Calculated properties

We ran DFT (PBEsol) on RuCs2F2I3Br in Fmm2 (remark: doubtful: the cell and its end members may not have kept one structure) and found that its ΔE_mix vs. I4/mmm Cs2RuF2Br4 and I4/mmm Cs2RuF2I4 is 4.288 meV atom⁻¹.